rock-salt GaTe (Fm-3m), Bi substituting for Ga, 1 in 27
functional: optB88-vdW
remark: doubtful
near-Fermi-level density of states (DOS, window half-width ≈ 0.4 eV): 0.470 states/eV per atom

thallium copper aluminum fluoride (TlCuAlF6) (No. 5)
functional: r²SCAN
magnitude of the spin contribution to the copper magnetic moment in the presence of SOC: 0.78 μB
total spin magnetization with SOC: 1.00 μB per formula unit

SnC6Si (Amm2)
functional: mBEEF
n at 193 nm: 1.024
193 nm extinction coefficient: 0.938

rhombohedral MoB2(10-14) on top of orthorhombic BaSi2O5(100)
functional: r2SCAN+rVV10 with HSE06 band edges
remark: this method failed a lab check: a barrier's change between two metals on one substrate
n-type Schottky barrier: 2.72 eV
p-type Schottky barrier: 3.96 eV

cesium copper platinum chloride (CsCu2PtCl8) (No. 148)
functional: r2SCAN+rVV10
total magnetic moment per atom: 0.08 μB/atom

silver telluride (Ag3Te) (No. 221)
functional: LDA
near-Fermi-level density of states (DOS, window half-width ≈ 0.2 eV): 0.233 states/eV per atom
mean Fermi speed: 10.42 10⁵ m/s

Cu2GeAs2 (No. 122)
functional: r²SCAN
volume: 18.6 A^3/atom

thallium cadmium chloride (Tl3Cd2Cl7) (No. 55)
functional: r2SCAN+rVV10
energy above hull (E_hull): 41 meV/atom
E_coh: 2.89 eV/atom
D_calc: 5.40 g/cc
formation energy E_f calculated with spin–orbit coupling (SOC): -1.265 eV/atom

Mn5Fe2Ni3 intermetallic (No. 123), (1 1 0) slab, 8.0 Å thin film
functional: GGA-PBEsol
remark: doubtful
surface formation energy: 2.26 J m⁻²

elpasolite Cs2NaScF6 (Fm-3m)
functional: r²SCAN
total (electronic + ionic) dielectric constant: 7.0

Hf2MoAu intermetallic (No. 123)
functional: HSE
lowest ω_opt(Γ) (< 0 if imaginary): 70.44 cm-1

potassium sodium manganese chloride (K2NaMnCl6) (No. 87)
functional: r2SCAN+rVV10
maximum local spin moment: 3.733 μB